DFT results

| Compound | Space group | Functional | Result |
|---|---|---|---|
| LuMg2O6Ta | R3, No. 146 | r²SCAN | unit cell volume (hexagonal axes) 342.6 Å³; number of atoms in the cell 30 |
| Ba4InIr | C2/c, No. 15 | r²SCAN | unit cell volume (24 atoms) 952.8 Å³; volume per atom 39.70 Å³ |
| Ga2HgSe2 | R-3m, No. 166 | rev-vdW-DF2 | unit cell volume (hexagonal axes, Z = 3) 411.3 Å³ |
| ordered PtPdGe0.5Si1.5 | Pm, No. 6 | PET-OMat-S (machine-learned potential) | unit cell volume (8 atoms) 125.0 Å³ |
| Al3BN3P | Amm2, No. 38 | HSE06 | unit cell volume (Z = 2) 176.9 Å³ |
| Nb3TiC2Ge2 | P3m1 | r2SCAN+SOC | unit cell volume 112.7 Å³; number of atoms in the cell 8 |
| La2MgO6Si | I4/m, No. 87 | HSE06 | unit cell volume (20 atoms) 219.3 Å³; volume per atom 10.97 Å³ |
| Bi2Ca2Eu2O | I4/mmm, No. 139 | r2SCAN+rVV10 | unit cell volume (Z = 2) 382.9 Å³ |
| CuIn5Se8 | P-42m, No. 111 | r2SCAN+rVV10 | unit cell volume (14 atoms) 384.6 Å³ |
| ordered PtSe0.5S0.5 | Fmmm, No. 69 | PBEsol | unit cell volume (32 atoms) 632.8 Å³ |
| Cd2MgSSeTe | Cm, No. 8 | r²SCAN | unit cell volume 346.0 Å³; number of atoms in the cell 12 |
| ordered Al0.5Ga0.5As0.5P0.5 | Pmm2, No. 25 | r2SCAN+rVV10 | unit cell volume 171.1 Å³; number of atoms in the cell 8; volume per atom 21.39 Å³ |
| Al2GaHf2W | C2/m, No. 12 | r²SCAN | unit cell volume (12 atoms) 207.0 Å³ |
| Dy3Ga3Mn2 | Cmcm, No. 63 | PBE | unit cell volume (32 atoms) 668.8 Å³ |
| Li2VNbO6 | R3 | WC | unit cell volume (hexagonal axes) 301.7 Å³; number of formula units Z 3 |
| FeGdLaSi2 | C2/m, No. 12 | PBE | unit cell volume 417.6 Å³; number of atoms in the cell 20; volume per atom 20.88 Å³ |
| Ag2C3CuN3S2Se | Cm, No. 8 | SevenNet-0 (machine-learned potential) | unit cell volume 531.5 Å³; number of atoms in the cell 24 |
| As4Ga3In2N | R3m, No. 160 | PBE | unit cell volume (hexagonal axes, 30 atoms) 714.7 Å³ |
| B1 hafnium nitride | - | LDA | unit cell volume 89.13 Å³; number of formula units Z 4 |
| CdCl4Na2 | I-42d, No. 122 | r2SCAN+rVV10 | unit cell volume 682.1 Å³; number of atoms in the cell 28 |
| CdS2Te2Zn3 | Cmm2, No. 35 | PBE | unit cell volume 417.1 Å³; number of formula units Z 2 |
| In3BN4 | P3m1 | PBE | unit cell volume (Z = 1) 110.7 Å³ |
| O8Si3Zr | P3, No. 143 | PET-OMAD-S (machine-learned potential) | unit cell volume (Z = 1) 223.1 Å³; volume per atom 18.59 Å³ |
| AlCoZnZr | F-43m, No. 216 | HISS | unit cell volume 231.8 Å³; number of formula units Z 4; volume per atom 14.49 Å³ |